{"formula": "TaSc3Li4S8", "sg": "R-3m", "xc": "DFT-r2SCAN", "E_above_hull [meV atom⁻¹]": 84, "crystal binding energy relative to isolated atoms [eV atom⁻¹]": 4.92, "D(EF) [per eV per atom]": 0.27, "bare linear specific-heat coefficient γb [mJ/(mol K²)]": 10.2, "crystallographic density Dx [g/cc]": 3.57, "formation energy E_f calculated with spin–orbit coupling (SOC) [eV atom⁻¹]": -1.795}
{"formula": "Pt5IrTi2", "sg": "Pbam", "xc": "DFT-r2SCAN", "E_above_hull [meV atom⁻¹]": 1, "crystal binding energy relative to isolated atoms [eV atom⁻¹]": 6.51, "D(EF) [per eV per atom]": 0.44, "bare linear specific-heat coefficient γb [mJ/(mol K²)]": 8.32, "crystallographic density Dx [g/cc]": 17.59, "formation energy E_f calculated with spin–orbit coupling (SOC) [eV atom⁻¹]": -0.881}
{"formula": "B8O", "sg": "Cm", "xc": "DFT-r2SCAN", "constant-volume heat capacity at 50 K [J/(mol K)]": 0.9, "constant-volume heat capacity at 100 K [J/(mol K)]": 9.0, "constant-volume heat capacity at 200 K [J/(mol K)]": 46.8, "constant-volume heat capacity at 298 K [J/(mol K)]": 92.7, "constant-volume heat capacity at 600 K [J/(mol K)]": 171.9, "constant-volume heat capacity at 1000 K [J/(mol K)]": 202.5}
{"formula": "Pd2Mg3Sr", "sg": "P6/mmm", "xc": "DFT-r2SCAN", "E_above_hull [meV atom⁻¹]": 10, "crystal binding energy relative to isolated atoms [eV atom⁻¹]": 3.05, "D(EF) [per eV per atom]": 0.50, "bare linear specific-heat coefficient γb [mJ/(mol K²)]": 7.02, "crystallographic density Dx [g/cc]": 4.71}
{"formula": "beta-tellurium trioxide (TeO3)", "case": "at p = 2 GPa", "xc": "DFT-r2SCAN", "lowest zone-centre optic mode frequency (negative when imaginary) [cm^-1]": 230.7, "directionally averaged linear coefficient of thermal expansion (CTE) at room temperature [ppm/K]": 6.632, "basal-plane linear expansion coefficient α⊥ at room temperature [ppm/K]": 7.686, "linear thermal expansion coefficient parallel to the c axis at room temperature [ppm/K]": 4.526, "Grüneisen coefficient at a temperature of 300 K": 0.891, "constant-pressure heat capacity (Cp) at room temperature [J/(mol K)]": 70.24}
{"formula": "MoWNbTa", "sg": "F-43m", "xc": "DFT-PBEsol", "lowest zone-centre optic mode frequency (negative when imaginary) [cm^-1]": 175.1, "directionally averaged linear coefficient of thermal expansion (CTE) at room temperature [ppm/K]": 5.466, "Grüneisen coefficient at a temperature of 300 K": 1.691, "constant-pressure heat capacity (Cp) at room temperature [J/(mol K)]": 96.44, "third-law entropy at 298.15 K [J/(mol K)]": 127.04}
{"formula": "Al2Cu5Mg", "sg": "P4/mmm", "xc": "DFT-r2SCAN", "E_above_hull [meV atom⁻¹]": 60, "crystal binding energy relative to isolated atoms [eV atom⁻¹]": 3.71, "D(EF) [per eV per atom]": 0.24, "bare linear specific-heat coefficient γb [mJ/(mol K²)]": 4.48, "crystallographic density Dx [g/cc]": 6.35}
{"formula": "a-Hf–Si–O–N (20 at.% Hf, 18.5 at.% Si, 30.8 at.% O and 30.8 at.% N)", "xc": "r2SCAN+rVV10", "remark": "a learned potential made the glass", "S_vib(300 K) [k_B per atom]": 1.97, "zero-point vibrational energy [meV atom⁻¹]": 87.4}
{"formula": "PtSrSb", "sg": "P63/mmc", "xc": "r2SCAN+rVV10", "E_above_hull [meV atom⁻¹]": 10, "crystal binding energy relative to isolated atoms [eV atom⁻¹]": 4.68, "D(EF) [per eV per atom]": 0.53, "bare linear specific-heat coefficient γb [mJ/(mol K²)]": 3.75, "crystallographic density Dx [g/cc]": 8.41, "formation energy E_f calculated with spin–orbit coupling (SOC) [eV atom⁻¹]": -1.030}
{"formula": "Zn3Ni4Ge", "sg": "I4/mmm", "xc": "DFT-r2SCAN", "E_above_hull [meV atom⁻¹]": 17, "crystal binding energy relative to isolated atoms [eV atom⁻¹]": 3.60, "D(EF) [per eV per atom]": 0.57, "bare linear specific-heat coefficient γb [mJ/(mol K²)]": 10.80, "crystallographic density Dx [g/cc]": 8.93}
{"formula": "Al3CuTi2", "sg": "R-3m", "case": "ε_biax = +2.25% in the (11-20) plane", "xc": "PBEsol+DMFT", "electronic specific heat coefficient [mJ/(mol K²)]": 18.816}
{"formula": "Ga4HgAs4Se", "sg": "R3m", "xc": "r2SCAN+rVV10, harmonic", "r2SCAN ratio of the top to the bottom of the first phonon gap (1 if gapless)": 1, "r2SCAN zero-point vibrational energy [meV atom⁻¹]": 30.9, "S_vib(298 K, r2SCAN) [J/(mol K)]": 361}
{"formula": "Mo5Ge3", "sg": "I4/mcm", "xc": "DFT-r2SCAN", "E_above_hull [meV atom⁻¹]": 47, "crystal binding energy relative to isolated atoms [eV atom⁻¹]": 5.08, "D(EF) [per eV per atom]": 0.53, "bare linear specific-heat coefficient γb [mJ/(mol K²)]": 10.00, "crystallographic density Dx [g/cc]": 9.64}
{"formula": "Sr2Ni2Zn15", "sg": "R-3m", "xc": "DFT-r2SCAN", "E_above_hull [meV atom⁻¹]": 71, "crystal binding energy relative to isolated atoms [eV atom⁻¹]": 2.02, "D(EF) [per eV per atom]": 0.30, "bare linear specific-heat coefficient γb [mJ/(mol K²)]": 13.7, "crystallographic density Dx [g/cc]": 6.97}
{"formula": "AgTlF3", "sg": "Pm-3m", "xc": "DFT-r2SCAN", "E_above_hull [meV atom⁻¹]": 82, "crystal binding energy relative to isolated atoms [eV atom⁻¹]": 3.12, "D(EF) [per eV per atom]": 0.28, "bare linear specific-heat coefficient γb [mJ/(mol K²)]": 3.25, "crystallographic density Dx [g/cc]": 7.47, "formation energy E_f calculated with spin–orbit coupling (SOC) [eV atom⁻¹]": -1.564}
{"formula": "RhW4V5", "sg": "P4/mmm", "xc": "DFT-r2SCAN", "E_above_hull [meV atom⁻¹]": 58, "crystal binding energy relative to isolated atoms [eV atom⁻¹]": 6.21, "D(EF) [per eV per atom]": 0.67, "bare linear specific-heat coefficient γb [mJ/(mol K²)]": 15.8, "crystallographic density Dx [g/cc]": 12.71, "formation energy E_f calculated with spin–orbit coupling (SOC) [eV atom⁻¹]": -0.137}
{"formula": "PtAc2RaO5", "sg": "P4/mbm", "xc": "DFT-r2SCAN", "S_vib at 50 K [J/(mol K)]": 36.9, "S_vib at 100 K [J/(mol K)]": 98.1, "S_vib at 200 K [J/(mol K)]": 198.9, "S_vib at 298 K [J/(mol K)]": 271.8, "S_vib at 600 K [J/(mol K)]": 416.7, "S_vib at 1000 K [J/(mol K)]": 528.3}
{"formula": "ordered Ta0.8125Nb0.1875", "sg": "Amm2", "xc": "DFT-r2SCAN", "E_above_hull [meV atom⁻¹]": 10, "crystal binding energy relative to isolated atoms [eV atom⁻¹]": 7.67, "D(EF) [per eV per atom]": 1.28, "bare linear specific-heat coefficient γb [mJ/(mol K²)]": 3.02, "crystallographic density Dx [g/cc]": 15.15, "formation energy E_f calculated with spin–orbit coupling (SOC) [eV atom⁻¹]": -0.001}
{"formula": "In2YLa", "sg": "Pmmm", "xc": "DFT-r2SCAN", "E_above_hull [meV atom⁻¹]": 11, "crystal binding energy relative to isolated atoms [eV atom⁻¹]": 3.85, "D(EF) [per eV per atom]": 0.54, "bare linear specific-heat coefficient γb [mJ/(mol K²)]": 5.12, "crystallographic density Dx [g/cc]": 6.65}
{"formula": "beta-tantalum metal", "sg": "P42/mnm", "lab value": "Ta (Im-3m): Sommerfeld coefficient 6.2 mJ/(mol K²)", "xc": "r2SCAN with the coupling to phonons", "electronic heat capacity coefficient γel (r2SCAN functional) [mJ/(mol K²)]": 3.53}
{"formula": "ZnMn2", "sg": "Cmcm", "xc": "DFT-r2SCAN", "E_above_hull [meV atom⁻¹]": 18, "crystal binding energy relative to isolated atoms [eV atom⁻¹]": 2.72, "D(EF) [per eV per atom]": 0.56, "bare linear specific-heat coefficient γb [mJ/(mol K²)]": 3.93, "crystallographic density Dx [g/cc]": 6.79}
{"formula": "SrBa5O6", "sg": "C2/m", "xc": "DFT-r2SCAN", "S_vib at 50 K [J/(mol K)]": 52, "S_vib at 100 K [J/(mol K)]": 151, "S_vib at 200 K [J/(mol K)]": 311, "S_vib at 298 K [J/(mol K)]": 419, "S_vib at 600 K [J/(mol K)]": 620, "S_vib at 1000 K [J/(mol K)]": 772}
{"formula": "Au2Pd8Cr", "sg": "C2/m", "xc": "DFT-r2SCAN", "E_above_hull [meV atom⁻¹]": 9, "crystal binding energy relative to isolated atoms [eV atom⁻¹]": 4.02, "D(EF) [per eV per atom]": 1.10, "bare linear specific-heat coefficient γb [mJ/(mol K²)]": 28.6, "crystallographic density Dx [g/cc]": 12.8, "formation energy E_f calculated with spin–orbit coupling (SOC) [eV atom⁻¹]": -0.099}
{"formula": "BiSc6Sb2Te3", "sg": "C2/m", "xc": "r2SCAN+rVV10", "E_above_hull [meV atom⁻¹]": 36, "crystal binding energy relative to isolated atoms [eV atom⁻¹]": 4.61, "D(EF) [per eV per atom]": 0.52, "bare linear specific-heat coefficient γb [mJ/(mol K²)]": 14.5, "crystallographic density Dx [g/cc]": 6.00, "formation energy E_f calculated with spin–orbit coupling (SOC) [eV atom⁻¹]": -1.189}
{"formula": "Pt8Mn2Ti", "sg": "C2/m", "xc": "DFT-r2SCAN", "E_above_hull [meV atom⁻¹]": 90, "crystal binding energy relative to isolated atoms [eV atom⁻¹]": 5.76, "D(EF) [per eV per atom]": 0.73, "bare linear specific-heat coefficient γb [mJ/(mol K²)]": 18.8, "crystallographic density Dx [g/cc]": 17.23, "formation energy E_f calculated with spin–orbit coupling (SOC) [eV atom⁻¹]": -0.597}
{"formula": "BiAuPtBaSb", "sg": "P21/m", "xc": "r2SCAN+rVV10", "E_above_hull [meV atom⁻¹]": 2, "crystal binding energy relative to isolated atoms [eV atom⁻¹]": 4.25, "D(EF) [per eV per atom]": 0.30, "bare linear specific-heat coefficient γb [mJ/(mol K²)]": 3.60, "crystallographic density Dx [g/cc]": 10.99, "formation energy E_f calculated with spin–orbit coupling (SOC) [eV atom⁻¹]": -0.725}
{"formula": "Ba4AsOTe", "sg": "Cmcm", "xc": "r2SCAN+rVV10", "E_above_hull [meV atom⁻¹]": 81, "crystal binding energy relative to isolated atoms [eV atom⁻¹]": 4.32, "D(EF) [per eV per atom]": 0.58, "bare linear specific-heat coefficient γb [mJ/(mol K²)]": 9.66, "crystallographic density Dx [g/cc]": 5.37, "formation energy E_f calculated with spin–orbit coupling (SOC) [eV atom⁻¹]": -1.848}
{"formula": "MgZrInAl", "sg": "Pmmm", "xc": "DFT-r2SCAN", "E_above_hull [meV atom⁻¹]": 48, "crystal binding energy relative to isolated atoms [eV atom⁻¹]": 3.72, "D(EF) [per eV per atom]": 0.28, "bare linear specific-heat coefficient γb [mJ/(mol K²)]": 2.64, "crystallographic density Dx [g/cc]": 5.39}
{"formula": "diiron carbide (Fe2C)", "sg": "P-31m", "lab value": "Fe2C (phase not stated): density 7.16 g/cm³ (X-ray density)", "xc": "DFT-r2SCAN", "E_above_hull [meV atom⁻¹]": 199, "crystal binding energy relative to isolated atoms [eV atom⁻¹]": 5.45, "D(EF) [per eV per atom]": 0.57, "bare linear specific-heat coefficient γb [mJ/(mol K²)]": 4.02, "crystallographic density Dx [g/cc]": 7.20}
{"formula": "TiMo3B8", "sg": "P21/m", "xc": "r2SCAN, quasi-harmonic to first order, at constant pressure, with the electrons' part, if any", "heat capacity at constant pressure at room temperature (r2SCAN) [J/(mol K)]": 196}
{"formula": "Ir3Co", "sg": "I4/mmm", "xc": "DFT-r2SCAN", "E_above_hull [meV atom⁻¹]": 3, "crystal binding energy relative to isolated atoms [eV atom⁻¹]": 6.52, "D(EF) [per eV per atom]": 0.73, "bare linear specific-heat coefficient γb [mJ/(mol K²)]": 6.84, "crystallographic density Dx [g/cc]": 19.46, "formation energy E_f calculated with spin–orbit coupling (SOC) [eV atom⁻¹]": 0.000}
{"formula": "indium(III) phosphate (InPO4)", "sg": "I41/amd", "xc": "DFT-r2SCAN", "directionally averaged linear coefficient of thermal expansion (CTE) at room temperature [ppm/K]": 5.804, "basal-plane linear expansion coefficient α⊥ at room temperature [ppm/K]": 7.162, "linear thermal expansion coefficient parallel to the c axis at room temperature [ppm/K]": 3.090, "Grüneisen coefficient at a temperature of 300 K": 1.056, "constant-pressure heat capacity (Cp) at room temperature [J/(mol K)]": 100.44, "third-law entropy at 298.15 K [J/(mol K)]": 97.08}